Calculated properties

AgScP$_2$Se$_6$ [P$\bar{3}$1c, trigonal] was studied in r²SCAN+rVV10, where its avg. on-site spring constant k of Ag equals 14 N/m, its avg. on-site spring constant k of Sc equals 129 N/m, its avg. on-site spring constant k of P equals 293 N/m and its avg. on-site spring constant k of Se equals 122 N/m.
hexagonal La$_2$O$_2$S was studied in r2SCAN, where its avg. on-site spring constant k of La equals 183 N/m, its avg. on-site spring constant k of O equals 119 N/m and its avg. on-site spring constant k of S equals 90 N/m.
L10 PdZn [P4/mmm, tetragonal] was studied in r2SCAN, where its avg. on-site spring constant k of Pd equals 124 N/m and its avg. on-site spring constant k of Zn equals 105 N/m.
Within r2SCAN, MgAl2O4 [Cmcm] is found to have an avg. on-site spring constant k of Mg of 164 N/m, an avg. on-site spring constant k of Al of 337 N/m and an avg. on-site spring constant k of O of 270 N/m.
CaZnTi$_2$O$_6$ [C2/c, monoclinic] was studied in r2SCAN, where its avg. on-site spring constant k of Ca equals 113 N/m, its avg. on-site spring constant k of Zn equals 180 N/m, its avg. on-site spring constant k of Ti equals 503 N/m and its avg. on-site spring constant k of O equals 220 N/m.
RbCrV$_2$O$_7$ [P2/c, monoclinic] was studied in r²SCAN+U, where its avg. on-site spring constant k of Rb equals 37 N/m, its avg. on-site spring constant k of Cr equals 354 N/m, its avg. on-site spring constant k of V equals 621 N/m and its avg. on-site spring constant k of O equals 255 N/m.
Ca$_2$ZnAsP [Cmc2$_1$, orthorhombic] was studied in r2SCAN, where its avg. on-site spring constant k of Ca equals 82 N/m, its avg. on-site spring constant k of Zn equals 82 N/m, its avg. on-site spring constant k of As equals 106 N/m and its avg. on-site spring constant k of P equals 117 N/m.
α-SnS [Pnma] was studied in r²SCAN+rVV10, where its avg. on-site spring constant k of Sn equals 81 N/m and its avg. on-site spring constant k of S equals 83 N/m.
Sr$_2$FeScO$_5$ [Cmc2$_1$, orthorhombic] was studied in r²SCAN+U, where its avg. on-site spring constant k of Sr equals 141 N/m, its avg. on-site spring constant k of Fe equals 322 N/m, its avg. on-site spring constant k of Sc equals 215 N/m and its avg. on-site spring constant k of O equals 160 N/m.
Ni$_3$PtSi$_4$ [P2$_1$/m, monoclinic] was studied in r2SCAN, where its avg. on-site spring constant k of Ni equals 160 N/m, its avg. on-site spring constant k of Pt equals 216 N/m and its avg. on-site spring constant k of Si equals 167 N/m.
RbZrS$_2$F [P2$_1$/m, monoclinic] was studied in r²SCAN+rVV10, where its avg. on-site spring constant k of Rb equals 41 N/m, its avg. on-site spring constant k of Zr equals 230 N/m, its avg. on-site spring constant k of S equals 118 N/m and its avg. on-site spring constant k of F equals 105 N/m.
Within r2SCAN, PtSi2 [Pnnm] is found to have an avg. on-site spring constant k of Pt of 205 N/m and an avg. on-site spring constant k of Si of 161 N/m.
Within r2SCAN, FeCo$_3$Ga$_2$ [P4/mmm, tetragonal] is found to have an avg. on-site spring constant k of Fe of 191 N/m, an avg. on-site spring constant k of Co of 160 N/m and an avg. on-site spring constant k of Ga of 157 N/m.
Within r²SCAN+rVV10, BiAs$_2$S$_4$ [P1, triclinic] is found to have an avg. on-site spring constant k of Bi of 99 N/m, an avg. on-site spring constant k of As of 156 N/m and an avg. on-site spring constant k of S of 107 N/m.